Calculated properties

Crystal & Space group & System & Functional & Remark & Result \\
\hline
ordered ScSe$_{0.75}$S$_{0.25}$ & No. 65 & (201) face, top layer Sc, then Sc$_2$Se$_3$S & DFT (r2SCAN) & - & mean in-plane tensile surface stress 2.5 N/m \\
Zr$_5$VRu$_4$ & No. 123 & (110) face, thickness t = 9.1 Å & N12 & doubtful & DOS within ~0.2 eV of E$_F$ 0.881 states/eV per atom; electron spin polarization in an energy window around E$_F$ -1.00 %; largest local magnetic moment (spin contribution) 0.862 Bohr magnetons \\
P63/mmc MoS2(0001) on P21/c Sr2B2O5(001) & - & - & r²SCAN+rVV10 & - & interface separation energy 0.38 J/m^2; shortest nearest-neighbor distance across the interface 2.99 Å; interfacial dipole 0.30 eV \\
TiCr$_2$ & No. 227 & - & DFT (r2SCAN) & - & DOS within ~0.4 eV of E$_F$ 0.587 states/eV per atom \\
Y$_3$ZrN$_4$ & No. 65 & - & DFT (r2SCAN) & the crystal is unstable & energy liberated by reaction with solid Al 0.42 eV per Al atom \\
CaTiTeO$_6$ & No. 149 & Te vacancy, in the growth environment that most promotes this defect & r²SCAN with HSE06 band edges & - & formation energy at the VBM for charge state +4 3.70 eV; formation energy at the VBM for charge state +3 3.56 eV; formation energy at the VBM for charge state +1 6.99 eV; formation energy at the VBM for charge state -1 10.39 eV; formation energy at the VBM for charge state -2 13.40 eV; formation energy at the VBM for charge state -3 17.04 eV \\
defect chalcopyrite HgGa$_2$Te$_4$ & - & - & hybrid DFT (HSE06) & - & computed direct band gap 1.53 eV \\
La2AgIrO6 & R-3 & - & DFT (r2SCAN) & - & C11 181 GPa; C12 121 GPa; C13 64.8 GPa; C33 135 GPa; C44 11.9 GPa; C14 -3.4 GPa \\
Fr2GeS3 & C2/m & - & r²SCAN+rVV10 & - & mean atoms-in-molecules (AIM) charge on Fr 0.83 e; mean atoms-in-molecules (AIM) charge on Ge 1.41 e; mean atoms-in-molecules (AIM) charge on S -1.02 e \\
Ti$_3$Ge & No. 82 & (101) face, top layer Ti, then Ti and Ti and, on the other side, top layer Ge, then Ti & DFT (r2SCAN) & - & mean surface energy γ 1.89 J/m^2; mean direction-averaged surface stress (tensile positive) 1.1 N/m \\
orthorhombic In$_2$W$_3$O$_{12}$ & - & (010) face, top layer 4 O, then W and 2 W, from the bulk band edges & DFT (r2SCAN) & - & surface electron affinity (EA) 5.26 eV \\
RbRa$_2$IO$_6$ & No. 148 & - & hybrid DFT (HSE06) & - & computed bandgap 4.48 eV \\
ZrI2Br & Cmcm & - & r²SCAN+rVV10 & - & computed bandgap 0.00 eV \\
HfPd$_6$In & No. 123 & - & DFT (PBEsol) & - & lowest zone-center optical phonon frequency (negative if imaginary) 96.86 cm⁻¹ \\
Ag$_2$UW$_2$O$_{10}$ & No. 62 & - & r²SCAN shifted to the HSE06 gap & - & refractive index extrapolated to infinite wavelength 2.24; optical dielectric constant 5.04; refractive index at a wavelength of 589 nm 2.35; Δn(λ → ∞) 0.009; optical anisotropy Δn (589 nm) 0.029; Abbe number 13 \\
FeTa$_2$S$_6$ & No. 8 & 300 K & r²SCAN+rVV10 & - & 50% thermal conductivity accumulation frequency at 100 nm grain size 67 cm⁻¹; 90% thermal conductivity accumulation frequency at 100 nm grain size 138 cm⁻¹ \\
ordered ScPtGa$_{1.5}$Al$_{0.5}$ & No. 8 & - & DFT (r2SCAN) & - & C44 92.1 GPa; C55 72.7 GPa; C66 47.6 GPa; C15 -1.0 GPa; C25 3.1 GPa; C35 1.2 GPa \\
crystalline PtTa on amorphous Al2O3 with 4.5 O/nm² between them & - & - & DFT (r2SCAN) & a learned potential made the glass; this method failed its lab check & WF_eff 4.707 eV \\
Nb4Ru5Ir4 & I4/m & - & DFT (r2SCAN) & - & real permittivity ε′ at 633 nm -0.09; imaginary permittivity ε″ at 633 nm 41 \\
Ga$_3$NAs$_2$ & No. 156 & - & OFR2 & - & DOS within ~0.4 eV of E$_F$ 0.086 states/eV per atom \\
AgVO$_3$ & No. 148 & - & DFT (r2SCAN) & - & C15 4.4 GPa \\
Ti2CoIr2AgAl2 & P-4m2 & - & DFT (r2SCAN) & - & N(E$_F$) with SOC 0.56 per eV per atom \\
BaSn$_2$Bi$_2$ & No. 166 & - & r²SCAN+rVV10 & - & interband contribution to ε$_2$ at 0.5 eV 12; interband contribution to ε$_2$ at 0.75 eV 22; interband contribution to ε$_2$ at 1 eV 21; interband contribution to ε$_2$ at 1.25 eV 23; interband contribution to ε$_2$ at 1.5 eV 24; interband contribution to ε$_2$ at 2 eV 32 \\
V2CrS6 & C2/m & sheet, 2 layers & rVV10 & - & cleavage energy 0.47 J/m^2 \\